SrPd5Ga2 [Immm] by SevenNet-0 (machine-learned potential) -> unit cell volume 294.9 Å³, number of atoms in the cell 16
tetragonal GaPb2NaO4 [I-42m] by optB88-vdW -> unit-cell volume 284.3 Å³, number of formula units Z 2
orthorhombic Rh2NiTa2 [Cmc21] by DFT (r2SCAN) -> unit cell volume 299.8 Å³, number of atoms in the cell 20, volume per atom 14.99 Å³
Mn4Co8Ga3Ge [R-3m] by DFT (r2SCAN) -> conventional cell volume (hexagonal axes, 48 atoms) 549.1 Å³, volume per atom 11.44 Å³
monoclinic MgLaSrSbO6 [Pc] by DFT (r2SCAN) -> volume of the conventional unit cell 253.4 Å³, number of atoms in the cell 20, volume per atom 12.67 Å³
tetragonal NbHf2YO8 [I-4m2] by DFT-PBEsol -> cell volume (24 atoms) 321.4 Å³
tetragonal CuCa2 [I4/mmm] by DFT-PBEsol -> volume of the conventional unit cell (Z = 2) 163.4 Å³
rhombohedral SnPb3Se4 [R-3m] by DFT (r2SCAN) -> volume of the unit cell (hexagonal axes) 694.3 Å³, number of formula units Z 3
monoclinic Bi3SbTe6 [Pm] by PET-MAD-S 1.6+D3(BJ) (machine-learned potential) -> unit-cell volume (10 atoms) 345.1 Å³
rhombohedral Mo2Zr2C3 [R-3m] by DFT (r2SCAN) -> volume of the conventional unit cell (hexagonal axes, 21 atoms) 267.5 Å³, volume per atom 12.74 Å³
HgZnAl6 [P4/mmm] by DFT-PBEsol -> unit-cell volume 134.6 Å³, number of atoms in the cell 8
monoclinic ordered Hf0.5Ti0.5C [C2/m] by DFT-PBE -> unit cell volume (16 atoms) 182.9 Å³, volume per atom 11.43 Å³
Sn2ZrPbO6 [P4mm] by DFT (r2SCAN) -> unit cell volume 141.5 Å³, number of formula units Z 1
monoclinic Bi2TbLi3S6 [C2/m] by DFT (r2SCAN) -> conventional cell volume 510.0 Å³, number of formula units Z 2
rhombohedral SrRaSeTe [R3m] by SCAN+rVV10 -> unit cell volume (hexagonal axes) 458.7 Å³, number of formula units Z 3
Cs3TeO3F3 [R3] by DFT (LDA) -> unit cell volume (hexagonal axes, 30 atoms) 599.2 Å³
TiNbO4 [P-4m2] by PET-OMat-S (machine-learned potential) -> volume of the unit cell (6 atoms) 63.33 Å³
orthorhombic Li2GeO3 (lithium metagermanate) [Cmc21] by DFT (r2SCAN) -> unit cell volume (24 atoms) 253.4 Å³, volume per atom 10.56 Å³
In2Al2P3As [Cmm2] by DFT (r2SCAN) -> unit-cell volume 377.0 Å³, number of atoms in the cell 16
trigonal CuCa2BaSi2O8 [P-3m1] by SevenNet-0 (machine-learned potential) -> unit cell volume 180.2 Å³, number of atoms in the cell 14
orthorhombic FeBi3O6 [Cmc21] by r2SCAN+U -> cell volume 617.2 Å³, number of atoms in the cell 40
orthorhombic BiFe2Y6 [Immm] by DFT (r2SCAN) -> cell volume V 974.2 Å³, number of atoms in the cell 36
AlBNAs [Pmm2] by PET-MAD-S 1.6 (machine-learned potential) -> unit cell volume 47.92 Å³, number of formula units Z 1
tetragonal Hf4YN4 [I4/m] by DFT (r2SCAN) -> unit cell volume 242.8 Å³, number of atoms in the cell 18